Computed values

| Formula | Space group | Method | Remark | Result |
|---|---|---|---|---|
| Ga1 Hg2 Li1 Te4 | I-42m, #121 | HSE06 | - | conventional cell volume (16 atoms) 521.8 Å³ |
| Al1 Ga1 Sc2 Se6 | R3, #146 | MACE-MPA-0 (machine-learned potential) | - | conventional cell volume (hexagonal axes) 709.4 Å³; number of atoms in the cell 30 |
| Mo1 O8 Pb2 W1 | I-4, #82 | PET-OMAD-S (machine-learned potential) | - | conventional cell volume 354.9 Å³; number of atoms in the cell 24 |
| Ge1 Hf2 O6 | C2/c, #15 | r2SCAN | - | conventional cell volume 766.1 Å³; number of atoms in the cell 72 |
| MgCdPb2O4 | P4mm | PET-OMat-S (machine-learned potential) | - | conventional cell volume 142.0 Å³; number of atoms in the cell 8; volume per atom 17.75 Å³ |
| Ti2Co | I4/mcm | HSE06 | - | conventional cell volume (Z = 4) 175.5 Å³ |
| Hf1 Se4 Si1 | I4₁/amd, #141 | BEEF-vdW | - | conventional cell volume 604.4 Å³; number of atoms in the cell 24 |
| Mg1 P1 Pt5 | P4/mmm, #123 | r2SCAN+SOC | - | conventional cell volume (Z = 1) 106.2 Å³ |
| Cu2 Ga1 La2 | Cmmm, #65 | r2SCAN | - | conventional cell volume 225.2 Å³; number of formula units Z 2 |
| zinc-blende CdTe | - | r2SCAN | - | conventional cell volume 282.0 Å³; number of formula units Z 4 |
| 1T-SnSe₂ | - | r2SCAN+rVV10 | - | conventional cell volume 78.99 Å³; number of atoms in the cell 3 |
| Hf2RuCu | Fm-3m | SevenNet-l3i5 (machine-learned potential) | - | conventional cell volume 274.6 Å³; number of formula units Z 4 |
| Hf4 In1 Mg1 N2 | P-6m2, #187 | PBEsol | - | conventional cell volume 133.4 Å³; number of formula units Z 1 |
| CuGaO2 | P3m1 | PBE | - | conventional cell volume (4 atoms) 50.67 Å³ |
| Al2 O8 Si2 Sr1 | P-3, #147 | r2SCAN | - | conventional cell volume (Z = 1) 178.2 Å³; volume per atom 13.70 Å³ |
| Cs2 Mo1 Ni1 Se4 | Fddd, #70 | r2SCAN+rVV10 | - | conventional cell volume 1997 Å³; number of atoms in the cell 64; volume per atom 31.21 Å³ |
| orthorhombic-I HfO₂ | - | PBEsol | - | conventional cell volume 262.6 Å³; number of atoms in the cell 24 |
| HfZrSi2O8 | Pm | PBE | - | conventional cell volume 133.1 Å³; number of atoms in the cell 12; volume per atom 11.10 Å³ |
| Mo10 Nb1 Ta1 | C2/m, #12 | SOGGA | - | conventional cell volume 373.2 Å³; number of formula units Z 2; volume per atom 15.55 Å³ |
| La3GeN2 | I4/mmm | PBEsol | - | conventional cell volume 278.4 Å³; number of atoms in the cell 12 |
| Cl1 Sc1 Te1 | Pmmn, #59 | vdW-DF3-opt2 | - | conventional cell volume 168.8 Å³; number of atoms in the cell 6; volume per atom 28.14 Å³ |
| N1 O1 Sb1 | I2₁2₁2₁, #24 | LDA | doubtful: it relaxed to a cell whose proportions differ from the given one's by over 8% | conventional cell volume (Z = 4) 228.9 Å³ |
| SrTi3Au5 | C2/m | r2SCAN | - | conventional cell volume (Z = 4) 689.0 Å³ |
| Au4 Mg1 Sn1 | F-43m, #216 | HSE06 | - | conventional cell volume 477.5 Å³; number of atoms in the cell 24 |